Simulation summary

| Compound | Space group | Theory | Remark | Conventional cell volume (Z = 1) [Å³] |
|---|---|---|---|---|
| hexagonal Mn6GaSn | P-6m2 | DFT (PBEsol) | - | 98.83 |
| tetragonal AgInSn2 | P4/mmm | SCAN+rVV10 | doubtful: it relaxed to a cell whose proportions differ from the given one's by over 8% | 96.44 |